- MoNi$_2$ (Fd-3m, cubic): r2SCAN (remark: doubtful: two programs disagree under PBEsol) ħω_p (directional average) 1.718 eV, ρ$_{0λ}$ averaged over transport directions 23.96 10⁻¹⁶ Ω m²